[r²SCAN+rVV10] C24H20BrNO3 [#1]: volume of the conventional unit cell = 490.0 Å³, number of formula units Z = 1, volume per atom = 10.00 Å³
[r2SCAN meta-GGA] Sn2Te3Se [R-3m]: unit-cell volume (hexagonal axes) = 1165 Å³, number of formula units Z = 6
[r²SCAN+rVV10] Ba2Ca2P2O [#139]: unit cell volume (Z = 2) = 355.9 Å³
[r2SCAN meta-GGA] Na2Zr7N10 [#11]: volume of the conventional unit cell = 501.6 Å³, number of formula units Z = 2
[DFT-LDA] Y4Se3S [Pm-3m]: cell volume = 175.1 Å³, number of atoms in the cell = 8
[GGA-PBEsol] AlCu [#123]: conventional cell volume (2 atoms) = 26.02 Å³, volume per atom = 13.01 Å³
[HSE06+D3] Cs3LiMgGaAs3 [Aem2]: unit cell volume = 996.5 Å³, number of formula units Z = 4
[r²SCAN+rVV10] Lu2ThZrSb2 [#17]: cell volume = 316.4 Å³, number of atoms in the cell = 12